Computed values

Crystal, Space group, Case, Theory, Result
actinium oxybromide, No. 129, at 600 K, DFT-r2SCAN, lattice thermal conductivity within one 100 nm grain (a) 2.7 W/(m K); lattice thermal conductivity within one 100 nm grain (b) 2.7 W/(m K); lattice thermal conductivity within one 100 nm grain (c) 0.64 W/(m K)
MnSe2O5, No. 60, at 300 K, r2SCAN+U, lattice thermal conductivity within one 100 nm grain (a) 1.6 W/(m K); lattice thermal conductivity within one 100 nm grain (b) 1.2 W/(m K); lattice thermal conductivity within one 100 nm grain (c) 1.5 W/(m K)
C3H4LiN7O, No. 2, at 300 K, r2SCAN+rVV10, lattice thermal conductivity within one 100 nm grain (b) 1.6 W/(m K)
Y4O4S3, No. 38, at 600 K, DFT-r2SCAN, lattice thermal conductivity within one 100 nm grain (a) 3.4 W/(m K); lattice thermal conductivity within one 100 nm grain (b) 4.0 W/(m K); lattice thermal conductivity within one 100 nm grain (c) 1.4 W/(m K)
zinc sulfide, No. 156, at 300 K, DFT-r2SCAN, lattice thermal conductivity within one 100 nm grain (a) 10 W/(m K); lattice thermal conductivity within one 100 nm grain (b) 10 W/(m K); lattice thermal conductivity within one 100 nm grain (c) 8.1 W/(m K)
HTB-FeF3, Cmcm, at 600 K, r2SCAN+U, lattice thermal conductivity within one 100 nm grain (a) 1.8 W/(m K); lattice thermal conductivity within one 100 nm grain (b) 1.7 W/(m K); lattice thermal conductivity within one 100 nm grain (c) 2.3 W/(m K)
Mg2ZnO3, No. 9, at 600 K, DFT-r2SCAN, lattice thermal conductivity within one 100 nm grain (a) 8.6 W/(m K); lattice thermal conductivity within one 100 nm grain (b) 7.3 W/(m K); lattice thermal conductivity within one 100 nm grain (c) 9.3 W/(m K)
CaY2Si2S8, No. 9, at 300 K, DFT-r2SCAN, lattice thermal conductivity within one 100 nm grain (a) 0.51 W/(m K); lattice thermal conductivity within one 100 nm grain (b) 0.51 W/(m K); lattice thermal conductivity within one 100 nm grain (c) 0.67 W/(m K)
post-perovskite sodium zinc fluoride, -, at 300 K, DFT-r2SCAN, lattice thermal conductivity within one 100 nm grain (a) 3.3 W/(m K); lattice thermal conductivity within one 100 nm grain (b) 1.5 W/(m K); lattice thermal conductivity within one 100 nm grain (c) 2.7 W/(m K)
NdPS, No. 62, at 600 K, DFT-r2SCAN, lattice thermal conductivity within one 100 nm grain (a) 2.4 W/(m K); lattice thermal conductivity within one 100 nm grain (b) 3.2 W/(m K); lattice thermal conductivity within one 100 nm grain (c) 1.2 W/(m K)
Mn2TiS4, C2/m, at 300 K, DFT-r2SCAN, lattice thermal conductivity within one 100 nm grain (a) 1.6 W/(m K); lattice thermal conductivity within one 100 nm grain (b) 2.9 W/(m K); lattice thermal conductivity within one 100 nm grain (c) 1.5 W/(m K)
cuspidine (Ca4Si2O7F2), -, at 300 K, DFT-r2SCAN, lattice thermal conductivity within one 100 nm grain (a) 1.6 W/(m K); lattice thermal conductivity within one 100 nm grain (b) 1.4 W/(m K); lattice thermal conductivity within one 100 nm grain (c) 1.5 W/(m K)
Be2GeSiAs4, I-4, at 600 K, DFT-r2SCAN, lattice thermal conductivity within one 100 nm grain (a) 11 W/(m K); lattice thermal conductivity within one 100 nm grain (b) 11 W/(m K); lattice thermal conductivity within one 100 nm grain (c) 9.4 W/(m K)
double perovskite Sr2YSbO6, -, at 600 K, DFT-r2SCAN, lattice thermal conductivity within one 100 nm grain (a) 1.6 W/(m K); lattice thermal conductivity within one 100 nm grain (b) 1.6 W/(m K); lattice thermal conductivity within one 100 nm grain (c) 1.6 W/(m K)
Ba2HfSe2S2, No. 139, at 300 K, r2SCAN+rVV10, lattice thermal conductivity within one 100 nm grain (a) 2.2 W/(m K); lattice thermal conductivity within one 100 nm grain (b) 2.2 W/(m K); lattice thermal conductivity within one 100 nm grain (c) 0.92 W/(m K)
zircon-type samarium arsenate, -, at 300 K, DFT-r2SCAN, lattice thermal conductivity within one 100 nm grain (a) 6.4 W/(m K); lattice thermal conductivity within one 100 nm grain (b) 6.4 W/(m K); lattice thermal conductivity within one 100 nm grain (c) 8.2 W/(m K)